First-principles data

Compound	Symmetry	Method	Remark	ScAsS$_4$–AlAsS$_4$ mixing energy (I$\bar{4}$ endmembers as reference) [meV/atom]
tetragonal Al$_3$As$_4$S$_{16}$Sc	I$\bar{4}$	PET-OMat-S (machine-learned potential)	doubtful: the cell and its end members may not have kept one structure	3.053